Computed values

Calculations on Ni2Ru2Ir5 (P-1) with r2SCAN meta-GGA yield a quadrupole coupling size (Ru) of 27.1 MHz and a highest NQR line (Ru) of 8.08 MHz. With r²SCAN+rVV10, we obtain for BaSr3Sb2O (I4mm) a bulk modulus of 42 GPa. Calculations on Rb2Mg2TeO6 (C2/m) with r2SCAN meta-GGA yield an electron mass (at 7° from the normal to the bc plane) of 0.44 m_e, an electron mass (along b) of 0.46 m_e and an electron mass (at 7° from c) of 0.58 m_e. With r2SCAN meta-GGA, we obtain for Ti3C (Immm) a volume of 14.6 Å³/atom.